{"compound": "Pb₃S₂Se", "space_group": "Immm", "method": "PET-MAD-S 1.6 (machine-learned potential)", "cell volume V [Å³]": 332.2, "number of atoms in the cell": 12}
{"compound": "CaHfO₆Sc₂", "space_group": "R3", "method": "r2SCAN", "cell volume V (hexagonal axes) [Å³]": 373.5, "number of formula units Z": 3}
{"compound": "MoWCo4Ni2", "space_group": "Cmmm", "method": "EAM (force field)", "remark": "doubtful: it relaxed to a cell whose proportions differ from the given one's by over 8%", "cell volume V (16 atoms) [Å³]": 193.7}
{"compound": "Ba2Ag4O3", "space_group": "Cmcm", "method": "r2SCAN", "cell volume V [Å³]": 720.7, "number of formula units Z": 4}
{"compound": "GaN₃Ti₄", "space_group": "P6₃/mmc", "method": "r2SCAN", "cell volume V [Å³]": 178.6, "number of atoms in the cell": 16}
{"compound": "ordered K₀.₅Na₀.₅AlTe₂", "space_group": "I422", "method": "rev-vdW-DF2", "cell volume V (16 atoms) [Å³]": 484.8}
{"compound": "F₂O₆P₂Ti", "space_group": "P3̄", "method": "r2SCAN+rVV10", "cell volume V [Å³]": 140.2, "number of atoms in the cell": 11}
{"compound": "NiRe2O8", "space_group": "C2/m", "method": "r2SCAN+U+rVV10", "cell volume V (Z = 2) [Å³]": 312.8, "volume per atom [Å³]": 14.22}
{"compound": "BeHgGe2P4", "space_group": "Ama2", "method": "PBEsol", "cell volume V (32 atoms) [Å³]": 626.4}
{"compound": "AlLaZn₃", "space_group": "I4mm", "method": "rMS-RPBEl", "cell volume V [Å³]": 199.3, "number of formula units Z": 2}
{"compound": "AuGa", "space_group": "Pnma", "method": "PBEsol", "cell volume V [Å³]": 139.0, "number of atoms in the cell": 8}
{"compound": "CuMgZn₂", "space_group": "Fm3̄m", "method": "PET-OMat-S (machine-learned potential)", "cell volume V (16 atoms) [Å³]": 237.2}
{"compound": "Te₄Ti", "space_group": "P4/mcc", "method": "LDA", "cell volume V (Z = 2) [Å³]": 277.8, "volume per atom [Å³]": 27.78}
{"compound": "C₃HfTa₂V", "space_group": "R3m", "method": "r2SCAN", "cell volume V (hexagonal axes, 21 atoms) [Å³]": 255.6, "volume per atom [Å³]": 12.17}
{"compound": "Al₂Cu₂Se₅Zn", "space_group": "Cm", "method": "r2SCAN", "cell volume V (20 atoms) [Å³]": 437.0, "volume per atom [Å³]": 21.85}
{"compound": "CaMg2Fe2Ga", "space_group": "P21/m", "method": "PBE", "cell volume V (12 atoms) [Å³]": 231.7}